CuAu3Te2 (R-3m), (0001) face, outermost layer a half layer of Cu, subsurface Te, from the bulk band edges / r²SCAN+rVV10 / surface ionization potential: 5.02 eV
Sr3ZnNb2O9 (P-3m1), (01-11) face, outermost layer ZnNb2O6, subsurface Sr3O3, from the bulk band edges / HSE06 / surface ionization potential: 6.93 eV